Simulation summary

According to r2SCAN meta-GGA, BiLaO3 [Pnma] has a vibrational entropy (50 K) of 18.5 J/(mol K), a vibrational entropy (100 K) of 50.0 J/(mol K), a vibrational entropy (200 K) of 104.5 J/(mol K), a vibrational entropy (298 K) of 145.0 J/(mol K), a vibrational entropy (600 K) of 226.0 J/(mol K) and a vibrational entropy (1000 K) of 288.0 J/(mol K).